Formula & Space group & Theory & Result \\
\hline
NiSmGe2 & Cmcm & DFT-r2SCAN & Ni–Ge nearest-neighbor distance 2.31 angstrom; Sm–Ge nearest-neighbor distance 3.14 angstrom \\
PbCuAsO4 & P-1 & DFT-r2SCAN & As–O nearest-neighbor distance 1.68 angstrom; Cu–O nearest-neighbor distance 1.84 angstrom; Pb–O nearest-neighbor distance 2.37 angstrom \\
C22H26Br2CuN2O4 & P-1 & r2SCAN+rVV10 & H–O nearest-neighbor distance 0.99 angstrom; H–C nearest-neighbor distance 1.08 angstrom; N–C nearest-neighbor distance 1.29 angstrom; C–O nearest-neighbor distance 1.30 angstrom; C–C nearest-neighbor distance 1.38 angstrom; Cu–O nearest-neighbor distance 1.90 angstrom \\
In3AgK2Se6 & C2/c & r2SCAN+rVV10 & In–Se nearest-neighbor distance 2.57 angstrom; Ag–Se nearest-neighbor distance 2.64 angstrom; K–Se nearest-neighbor distance 3.29 angstrom \\